DFT results

PBEsol predicts that VSi2 in Fddd (-0.5% biaxial strain in the (100) plane) has a lowest optical phonon at the zone centre (negative if imaginary) of 201.3 cm⁻¹.
r²SCAN gives orthorhombic VTi3C3 in Cmcm a formation energy of -0.87 eV/atom.
HSE06 predicts that orthorhombic AlRbSiO4 in Pna21 has a calculated least direct gap of 6.25 eV and a calculated band gap with spin-orbit coupling of 6.25 eV.
r²SCAN+rVV10 predicts that Pm-3m Ba3SnO(100) on Fm-3m CaO(100) has a shortest distance across of 2.77 Å and an interface dipole of 0.696 eV.
r²SCAN gives monoclinic Pd2IrCa8 in C2/m a mean Bader charge (Ca) of 1.15 e, a mean Bader charge (Ir) of -3.58 e and a mean Bader charge (Pd) of -2.82 e.
r²SCAN+rVV10 predicts that orthorhombic Lu2BaSe4 in Pnma has an electron mass (along b) of 0.24 m_e, an electron mass (along c) of 0.57 m_e and an electron mass (along a) of 0.99 m_e.
r²SCAN gives orthorhombic In2IrBa in Cmcm a permittivity at 633 nm (ε1) of -3.4 and a permittivity at 633 nm (ε2) of 14.
PBEsol + spin-orbit coupling gives hexagonal SnZnSc in P63/mmc a resistivity at 300 K of 23.0 μΩ cm.
r²SCAN+D3(BJ) gives monoclinic Bi6Se4S2Te3 in Cm an electron effective mass of 0.18 m_e.
r²SCAN+rVV10 predicts that rhombohedral InY2Se in R-3m has a nearest neighbours (Y–Se) of 2.88 Å and a nearest neighbours (Y–In) of 3.12 Å.
r²SCAN predicts that the (201) monoclinic Ti2AlO5 surface in C2/m has a surface energy of 1.13 J/m2.
PBEsol predicts that orthorhombic Na2LiBa3SbBi2 in Amm2 has a hole mass (harmonic mean over directions) of 0.169 m_e, a shear modulus (Hill average) of 18.13 GPa, a Young's modulus (Hill average) of 44.58 GPa, a highest zone-centre vibration of the computed cell of 240.6 cm⁻¹, an energy of mixing from Na3Ba3SbBi2 and Li3Ba3SbBi2 in the P-62m structure of -1.615 meV/atom and a Poisson's ratio (Hill average) of 0.229.
r²SCAN gives monoclinic FeCeCaN3 in P21/m a distance to the next valence band of its spin of 0.12 eV.
r²SCAN gives orthorhombic La6GeSi2 in Immm a states at the Fermi level per eV per atom of its element (La 5d) of 1.08, a states at the Fermi level per eV per atom of its element (La 4f) of 0.094, a states at the Fermi level per eV per atom of its element (Ge 4s) of 0.024, a states at the Fermi level per eV per atom of its element (Ge 4p) of 0.19 and a states at the Fermi level per eV per atom of its element (Si 3p) of 0.14.
r²SCAN+rVV10 with HSE06 band edges predicts that the R3m MoS2(0001)/Cmce BaSiN2(010) heterojunction has a valence offset (film less substrate) of -0.56 eV and a conduction offset (film less substrate) of -3.29 eV.
r²SCAN predicts that WAl4 in Cm has a shear modulus of 84 GPa and a Young's modulus of 207 GPa.